First-principles data

formula	symmetry	system	functional	directionally averaged κ$_L$ at room temperature from the r2SCAN phonon BTE with one element's mass altered [W m-1 K-1]	phonon thermal conductivity κ$_{ph}$ in the highest-κ direction at room temperature, from the Boltzmann equation with r2SCAN and a modified mass for one element [W m-1 K-1]	minimum over directions of the lattice thermal conductivity κ$_l$ at room temperature from r2SCAN Boltzmann transport with mass substitution on one element [W m-1 K-1]	lattice thermal conductivity anisotropy κ$_{max}$/κ$_{min}$ at room temperature with one element's mass changed (BTE, r2SCAN)	r2SCAN BTE isotope-pure κ$_{ph}$ at room temperature, averaged over directions, with one element assigned a different mass [W m-1 K-1]	mean phonon Γ/ω at room temperature (r2SCAN BTE, atomic mass of one species altered) [%]
tetragonal Zn$_2$PbSiAs$_4$	I$\bar{4}$, tetragonal	temperature: 300, mass of: Pb, mass: 118.7	Boltzmann equation in r2SCAN, with Pb's mass set to 118.7	11.18	11.44	10.68	1.07	11.36	0.79
monoclinic PtGa$_2$O$_5$	C2/m, monoclinic	temperature: 300, mass of: Pt, mass: 70.0	Boltzmann equation in r2SCAN, with Pt's mass set to 70	16.55	27.60	7.67	3.60	16.68	1.11
orthorhombic HgZn$_2$Te$_3$	Imm2, orthorhombic	temperature: 300, mass of: Hg, mass: 65.4	Boltzmann equation in r2SCAN, with Hg's mass set to 65.4	4.24	4.71	3.95	1.19	4.30	1.98
MgZnTeSe	R3m	temperature: 300, mass of: Zn, mass: 112.4	Boltzmann equation in r2SCAN+rVV10, with Zn's mass set to 112.4	11.12	12.13	9.12	1.33	11.76	0.87
half-Heusler NbIrGe	-	temperature: 300, grain: 20, mass of: Nb, mass: 50.9	Boltzmann equation in r2SCAN+rVV10, with Nb's mass set to 50.9	39.32	39.32	39.32	1.00	40.33	0.35